DFT results

## B2MoRe [P2/c, no. 13], 2 + 2 superlattice
MACE-MPA-0 (machine-learned potential) results
mean atomic volume: 10.2 A^3/atom